r²SCAN+rVV10 gives F2Ga4O5 (C2/m) a cell volume of 464.2 Å³ and a number of formula units Z of 4.
PET-MAD-S 1.6 (machine-learned potential) gives Ag2Au3Sn (C2/m) a volume of the unit cell of 224.2 Å³, a number of formula units Z of 2 and a volume per atom of 18.69 Å³.
r²SCAN predicts that AuBaMgSn2 (I-4m2) has a unit cell volume (Z = 2) of 274.6 Å³.
r²SCAN gives CaCu5-type Cu5La a unit-cell volume (Z = 1) of 93.24 Å³.
r²SCAN+rVV10 gives Fr2YbAgBr6 (Fm-3m) a unit-cell volume of 1372 Å³, a number of formula units Z of 4 and a volume per atom of 34.31 Å³.
r²SCAN+rVV10 predicts that C3GeSi3Sn (P3m1) has a volume of the unit cell (8 atoms) of 112.2 Å³ and a volume per atom of 14.03 Å³.
rMS-RPBEl gives Mn3Pd (Pm-3m) (remark: doubtful) a cell volume V of 47.58 Å³ and a number of atoms in the cell of 4.
r²SCAN predicts that Na2O4TlV (I-42m) has a unit-cell volume (16 atoms) of 246.2 Å³.